{"formula": "rocksalt PbSe", "xc": "PBE", "unit cell volume (8 atoms) [Å³]": 242.4}